1. NaY(PO4)F [C2/m]: r²SCAN shear modulus of elasticity 51 GPa, Young's modulus E 133 GPa
2. Gd2IrO6 [P212121]: r²SCAN shear modulus of elasticity 58.8 GPa, Young's modulus E 155 GPa, ν 0.32, density 8.30 g cm⁻³, inverse volume compressibility 139 GPa, universal anisotropy index (5G_V/GR + KV/KR − 6) 0.09
3. YMg2Cu9 [P63/mmc, no. 194]: r²SCAN shear modulus of elasticity 46.4 GPa, Young's modulus E 123 GPa, ν 0.32, density 6.89 g cm⁻³, inverse volume compressibility 113 GPa, universal anisotropy index (5G_V/GR + KV/KR − 6) 0.05
4. Li2W2O7 [P-1, no. 2]: r²SCAN+U shear modulus of elasticity 30 GPa, Young's modulus E 79 GPa
5. La6Co2Rh [P-31m, no. 162]: r²SCAN+rVV10 shear modulus of elasticity 6.4 GPa, Young's modulus E 17.4 GPa, ν 0.36, density 6.22 g cm⁻³, inverse volume compressibility 19.2 GPa, universal anisotropy index (5G_V/GR + KV/KR − 6) 5.0
6. BaIrIn2 [Cmcm, no. 63]: r²SCAN shear modulus of elasticity 26.2 GPa, Young's modulus E 67.2 GPa, ν 0.28, density 8.82 g cm⁻³, inverse volume compressibility 45.9 GPa, universal anisotropy index (5G_V/GR + KV/KR − 6) 1.7
7. La2Mn3FeGe4 [P-4m2, no. 115]: r²SCAN shear modulus of elasticity 55.2 GPa, Young's modulus E 135 GPa, ν 0.22, density 6.76 g cm⁻³, inverse volume compressibility 81.3 GPa, universal anisotropy index (5G_V/GR + KV/KR − 6) 0.16
8. SbAsP2 [Cm, no. 8]: r²SCAN+rVV10 shear modulus of elasticity 20.6 GPa, Young's modulus E 50.4 GPa, ν 0.22, density 4.61 g cm⁻³, inverse volume compressibility 23.6 GPa, universal anisotropy index (5G_V/GR + KV/KR − 6) 4.0
9. Ba3Zn2Si2 [C2/m, no. 12]: r²SCAN shear modulus of elasticity 12.8 GPa, Young's modulus E 33.4 GPa, ν 0.30, density 4.65 g cm⁻³, inverse volume compressibility 27.4 GPa, universal anisotropy index (5G_V/GR + KV/KR − 6) 0.98
10. Na2Si6O13 [P21/c, no. 14]: r²SCAN shear modulus of elasticity 34 GPa, Young's modulus E 82 GPa
11. C4H16Mn2N2O14P2 [P21/c, no. 14]: r²SCAN+U+rVV10 shear modulus of elasticity 16.8 GPa, Young's modulus E 43.6 GPa, ν 0.30, density 2.29 g cm⁻³, inverse volume compressibility 34.4 GPa, universal anisotropy index (5G_V/GR + KV/KR − 6) 0.65
12. Ni5SnAs [P4/mmm, no. 123]: r²SCAN shear modulus of elasticity 55 GPa, Young's modulus E 150 GPa